Computed values

DFT-r2SCAN run on Y2HfSe5 in Pnma finished: energy of formation = -1.90 eV/atom
DFT-r2SCAN run on HfMn4Zn in F-43m finished: states at Fermi level with spin-orbit coupling = 0.55 per eV per atom, cohesive energy with spin-orbit coupling = 3.41 eV/atom
DFT-r2SCAN run on Sr3CrS5 in P63/mcm, (11-22) surface finished: surface energy = 0.61 J/m2
r2SCAN+rVV10 run on AlAs(100) (F-43m) grown on NdOCl(001) (P4/nmm) finished: work of separation = 0.70 J/m², shortest distance across = 2.52 Å, interface dipole = 0.99 eV
DFT-r2SCAN run on K3IrH6 in Fm-3m finished: volume = 14.5 Å³/atom
r2SCAN with spin–orbit coupling run on ilmenite-type AgBiO3, conduction electrons (remark: The undoped crystal's own electrons and holes change the coefficient by 10 μV/K or more up to 10²⁰ per cm³ at 300 K, up to 10²⁰ at 600 K and up to 10²⁰ at 900 K, and the second set's often at heavier doping and lower temperature too. Those values hang on the overlap, and on giving electrons and holes the same relaxation time. r2SCAN can close a real gap. HSE06 gives these bands no gap) finished: Seebeck coefficient at 900 K (doping 1e+18 per cm³) = -52 μV/K, Seebeck coefficient at 900 K (doping 1e+19 per cm³) = -52 μV/K, Seebeck coefficient at 900 K (doping 1e+20 per cm³) = -53 μV/K, Seebeck coefficient at 900 K (doping 1e+21 per cm³) = -38 μV/K
r2SCAN+rVV10 run on FeZr6Cl15 in Im-3m finished: energy above hull = 16 meV/atom, cohesive energy = 4.76 eV/atom, density = 3.58 g/cm³
r2SCAN+U+rVV10 run on Rb2KVCl6 in C2/m finished: magnetisation = 0.081 T
DFT-r2SCAN run on MnFe2Rh9 in P4/mmm finished: electrons per atom (filled shells, Mn 3d) = 5.5, band centre from the Fermi level (filled shells, Mn 3d) = -2.91 eV, electrons per atom (filled shells, Fe 3d) = 6.4, band centre from the Fermi level (filled shells, Fe 3d) = -3.56 eV, electrons per atom (filled shells, Rh 4d) = 8.3, band centre from the Fermi level (filled shells, Rh 4d) = -2.83 eV
r2SCAN+rVV10 with HSE06 band edges run on Cu3Al(100) (Pmmn) on NiTiO3(0001) (R-3) (remark: this method failed a lab check: a barrier's change between two metals on one substrate) finished: electron barrier = 1.50 eV, hole barrier = 2.66 eV
HSE06+D3(BJ) run on V2Se in P4/nmm, +2.4% uniaxial strain along [001] finished: calculated band gap = 0.00 eV
r2SCAN+U run on PuO2(SO4) in P2_1/c finished: energy above hull = 0.0 meV/atom, density = 4.71 g/cm³
DFT-PBEsol run on Ga3AlN2As2 in P3m1 finished: lowest optical phonon at the zone centre (negative if imaginary) = 46.65 cm⁻¹
DFT-r2SCAN run on Li12Al3Si4 in I-43d finished: density = 1.59 g/cm³, energy above competing phases = 135 meV/atom, cohesive energy = 2.68 eV/atom, states at Fermi level = 0.30 per eV per atom
r2SCAN+U with the gap of HSE06, with independent particles run on KVO2(SO4) in P2_12_12_1 finished: film's extinction coefficient k at 193 nm = 0.48, film's refractive index n at 193 nm = 1.83
DFT-r2SCAN run on Ni6AlSn in P4/mmm finished: mean Bader charge (Ni) = -0.43 e, mean Bader charge (Al) = 2.01 e, mean Bader charge (Sn) = 0.58 e